IrSF (space group P3m1)
functional: MS2
hole mass (harmonic mean over directions): 1.079 m_e

NiSc<sub>3</sub>O<sub>6</sub> (space group P2<sub>1</sub>/c, monoclinic)
functional: r²SCAN+U
volume: 10.6 Å³ per atom